DFT results

According to HSE06, Sr2YFeO6 (Fm-3m) (remark: not the ground state) has a net moment per formula unit of 3.0 μB.
At the r2SCAN+U level, BaSrY4Cu2O10 (Pmc21) shows a net moment per formula unit of 0.00 μB.
According to PBEsol+SOC, MnFeAlB2 (C2/m) (remark: another spin order may be lower) has a net moment per formula unit of 1.95 μB.
According to r2SCAN+rVV10, TiTa2Se4S2 (P3m1) has a net moment per formula unit of 1.50 μB.
At the r2SCAN level, GdThAs2 (R-3m) (remark: the magnetic order is undecided) shows a net moment per formula unit of 0.00 μB.
According to r2SCAN, CrRh3 (Pm-3m) (remark: other calculations of this phase find no net moment) has a net moment per formula unit of 1.83 μB.
According to r2SCAN, K2NaCuF6 (Fm-3m) has a net moment per formula unit of 0.00 μB.
At the r2SCAN level, Ti2CoNi2Ga (P-3m1) shows a net moment per formula unit of 0.00 μB.
At the LDA level, Hg8Bi (P-1) shows a net moment per formula unit of 0.00 μB.
According to r2SCAN, lithium fluoride has a net moment per formula unit of 0.00 μB.
At the HISS level, MnGa2 (P6/mmm) shows a net moment per formula unit of 0.00 μB.
At the PBE level, NaEuZn2 (P4/mmm) shows a net moment per formula unit of 0.00 μB.